compound  space group  case  method  remark  result
monoclinic Cs<sub>3</sub>SbS<sub>4</sub>·H<sub>2</sub>O  P2<sub>1</sub>/c, #14  (010)-oriented surface, outermost layer a half-occupied layer of S, subsurface Cs, Cs, H, Cs, HO, 3 S, Sb, Sb, 3 S, HO, Cs, H, Cs, Cs and 2 S  r2SCAN+rVV10  -  surface energy 0.26 J/m²
orthorhombic Ca(VO)<sub>2</sub>(PO<sub>4</sub>)<sub>2</sub>  Fdd2, #43  -  r2SCAN+U  -  net moment 0.13 μB per atom
Rb2NaAmF6  I4/m  -  r2SCAN  -  site moments (Am) 5.35 μB
K2Ce2TiS6  C2/m  -  r2SCAN+rVV10  -  energy of formation -1.90 eV per atom
tetragonal Mn<sub>2</sub>ZrSe<sub>4</sub>  P4<sub>1</sub>22, #91  -  r2SCAN  -  hole mass (in the ab plane) 0.68 m_e; hole mass (along c) 3.1 m_e
PbBrI  R-3m  at 3 GPa  HSE06+D3  -  volume 34.6 Å³ per atom
SrPuO4  R-3m  Ta substituting for Pu, 14.3% Ta  HSEsol  -  net spin moment of the cell 11 μB; largest spin moment on one atom 2.580 μB
tetragonal Sr<sub>2</sub>Ca<sub>2</sub>In<sub>2</sub>N  I4<sub>1</sub>/amd, #141  -  r2SCAN  -  width of hyperbolic range 0.18 eV; mean interband ε2 from 800 to 2500 nm 11
tetragonal BaGa<sub>2</sub>Se<sub>4</sub>  I422, #97  -  r2SCAN+SOC  -  valence split off energy 0.38 eV; valence spin splitting 0.00 meV; conduction spin splitting 0.00 meV
a-Sn<sub>0.49</sub>Zn<sub>0.26</sub>Al<sub>0.18</sub>In<sub>0.07</sub>O<sub>1.62</sub>  -  -  r2SCAN+rVV10  a learned potential made the glass  electronic dielectric constant 4.04; static dielectric constant 14.1
molybdenum  -  -  r2SCAN  -  density of states within about 0.4 eV of the Fermi level 0.636 states/eV per atom
trigonal AuCuBr<sub>6</sub>  P-3, #147  -  LDA  doubtful: it includes the strain energy of another functional's geometry  energy relative to the R-3 order 10.52 meV/atom